Q: What does r²SCAN give for NbMoZn4 (F-43m)?
A: The R(450 nm) is 58 %, the R(550 nm) is 55 %, the R(633 nm) is 54 % and the R(650 nm) is 53 %.

Task: estimate the Boltzmann equation in r2SCAN result for CeV2O5 (Pbam) (temperature: 300) (remark: without scattering by electrons or spins).
Answer: r2SCAN direction-averaged lattice thermal conductivity κ_L at 300 K 5.55 W m-1 K-1, lowest principal lattice thermal conductivity at 300 K from the phonon Boltzmann equation with r2SCAN force constants 4.78 W m-1 K-1 and κ_ph anisotropy ratio (max/min, 300 K, r2SCAN-BTE) 1.46

Task: estimate the BEEF-vdW result for MgHfRuPt (F-43m).
Answer: lowest zone-centre optic mode frequency (negative when imaginary) 141.9 cm⁻¹

Q: What does LDA give for W3Pd2 (I4/mmm) (biaxially strained by +3% in the (110) plane)?
A: The density of states N(E) averaged over approximately E_F ± 0.2 eV is 0.778 states/eV per atom.